DFT results

formula  symmetry  method  remark  result
LuYOs6B4  P6/mmm, #191  r2SCAN  -  unit cell volume 158.5 Å³; number of formula units Z 1; volume per atom 13.21 Å³
Co2PdAl3  P4/mmm, #123  r2SCAN  -  unit cell volume 73.59 Å³; number of formula units Z 1
CaLaRu4P4  Cmmm, #65  PBEsol  doubtful: it relaxed to a cell whose proportions differ from the given one's by over 8%  unit cell volume 324.1 Å³; number of atoms in the cell 20; volume per atom 16.21 Å³
HfZrSe3Te  P3m1  rev-vdW-DF2  -  unit cell volume 157.8 Å³; number of formula units Z 1; volume per atom 26.29 Å³
MgZnTe2  I-42d, #122  HSEsol+SOC  -  unit cell volume 487.3 Å³; number of atoms in the cell 16
Cs2SnF6  Fm-3m, #225  PBEsol  -  unit cell volume 765.1 Å³; number of atoms in the cell 36; volume per atom 21.25 Å³
Ca2Fe2O5  R-3m, #166  r2SCAN+U  -  unit cell volume (hexagonal axes, 54 atoms) 688.0 Å³
Zr2InB  R-3m, #166  PBEsol+SOC  -  unit cell volume (hexagonal axes, Z = 3) 228.2 Å³
Li4AlGa3O8  P1, #1  r2SCAN  -  unit cell volume 169.3 Å³; number of atoms in the cell 16; volume per atom 10.58 Å³
ThCr2Si2-type BaPd2As2  I4/mmm, #139  HSE12s  -  unit cell volume (Z = 2) 208.0 Å³
CsHgAs3O6  R3, #146  MACE-MPA-0 (machine-learned potential)  -  unit cell volume (hexagonal axes, Z = 3) 710.0 Å³
BaHgAsF  P4/nmm, #129  WC  -  unit cell volume 174.4 Å³; number of atoms in the cell 8